First-principles data

rhombohedral ordered In₀.₂₅Ga₀.₇₅Sb₀.₅As₀.₅ (R3m); PET-OMAD-S (machine-learned potential); unit cell volume (hexagonal axes): 647.7 Å³; number of atoms in the cell: 24; volume per atom: 26.99 Å³
orthorhombic KSrCaBiO₅ (Imm2); DFT-PBEsol; unit cell volume: 289.9 Å³; number of atoms in the cell: 18; volume per atom: 16.10 Å³
LiSbS2 (C2/c); DFT (r2SCAN); unit cell volume: 345.3 Å³; number of atoms in the cell: 16; volume per atom: 21.58 Å³
Sc3GaAl2N6 (P-3m1); DFT (r2SCAN); unit cell volume (12 atoms): 120.6 Å³
monoclinic BaSr₂NiO₄ (C2/c); rigid-ion Morse (force field); unit cell volume: 544.4 Å³; number of formula units Z: 4; volume per atom: 17.01 Å³
orthorhombic BOF (Amm2); r2SCAN+D4; unit cell volume (Z = 2): 63.60 Å³
tetragonal Mg₄Ta₂Pd₃Pt₃ (P4/mmm); hybrid DFT (HSE06); unit cell volume (12 atoms): 188.8 Å³
triclinic C₂H₉NO₆P₂ (P-1); r2SCAN+rVV10; unit cell volume: 347.6 Å³; number of formula units Z: 2
cubic CuPdAgIn (F-43m); DFT-PBE; unit cell volume: 264.9 Å³; number of atoms in the cell: 16
YSc5N6 (P-3m1); DFT (r2SCAN); unit cell volume: 143.8 Å³; number of atoms in the cell: 12
trigonal Zr₂HfN₃ (P-3m1); MACE-MPA-0 (machine-learned potential); unit cell volume (Z = 1): 72.30 Å³
tetragonal Ti₂NbCN₂ (I4mm); SevenNet-l3i5 (machine-learned potential); unit cell volume: 123.3 Å³; number of atoms in the cell: 12
trigonal Mg₂HgS₃ (P3m1); DFT-PBEsol; unit cell volume: 282.8 Å³; number of atoms in the cell: 12; volume per atom: 23.57 Å³
orthorhombic Au₃In₅Sb (Imm2); PET-MAD-S 1.6 (machine-learned potential); unit cell volume (Z = 2): 433.6 Å³
GaAl3SbAs3 (P3m1); GFN1-xTB (tight binding); unit cell volume: 185.2 Å³; number of formula units Z: 1
orthorhombic CoFeSe₃ (Pmn2₁); r2SCAN+rVV10; unit cell volume: 184.9 Å³; number of atoms in the cell: 10; volume per atom: 18.49 Å³
trigonal SrMgAg₂In₂ (P-3m1); TM; unit cell volume (Z = 1): 144.9 Å³
orthorhombic Na₂GeBr₃Cl (Amm2); revTPSS; unit cell volume: 395.1 Å³; number of formula units Z: 2
PdS (P42/mmc); PET-OMAD-S (machine-learned potential); unit cell volume (Z = 2): 73.40 Å³; volume per atom: 18.35 Å³
cubic RuSi (F-43m); WC; unit cell volume: 146.2 Å³; number of atoms in the cell: 8
trigonal Pd₂CuAl₃ (P-3m1); PET-OMat-S (machine-learned potential); unit cell volume: 84.84 Å³; number of atoms in the cell: 6; volume per atom: 14.14 Å³
trigonal CoPtCu (P3m1); MACE-MPA-0 (machine-learned potential); unit cell volume (Z = 1): 39.74 Å³
orthorhombic TaZr₃CN₃ (Pmm2); DFT-PBEsol; unit cell volume (8 atoms): 92.95 Å³; volume per atom: 11.62 Å³
Sr2TiGeO6 (Fm-3m); DFT-PBEsol; unit cell volume: 456.0 Å³; number of atoms in the cell: 40
NaScAg2Cl6 (R3); hybrid DFT (HSE06); unit cell volume (hexagonal axes, Z = 3): 738.7 Å³
orthorhombic ScAl₄P₃Se₃ (Pmm2); r2SCAN+D3(BJ)-ATM; unit cell volume (11 atoms): 258.6 Å³
monoclinic ordered Mg₀.₅Zn₀.₂₅Hg₀.₂₅S₀.₂₅Se₀.₇₅ (Pm); DFT-PBEsol; unit cell volume: 199.5 Å³; number of atoms in the cell: 8; volume per atom: 24.93 Å³
orthorhombic Rb₃Ti₃O(PO₄)₃(P₂O₇) (Pca2₁); BLYP; unit cell volume: 1829 Å³; number of atoms in the cell: 124; volume per atom: 14.75 Å³
L12 Ni₃Ge; AM05; unit cell volume (Z = 1): 43.88 Å³
Ga3Al2Bi3Sb2 (C2); hybrid DFT (HSE06); unit cell volume: 616.0 Å³; number of formula units Z: 2; volume per atom: 30.80 Å³
tetragonal Cr₆C (P4/mmm); DFT (r2SCAN); unit cell volume: 908.6 Å³; number of formula units Z: 11
tetragonal MgCd₃Ta₂Pd₁₈ (I4mm); PET-OMAD-S (machine-learned potential); unit cell volume: 730.6 Å³; number of formula units Z: 2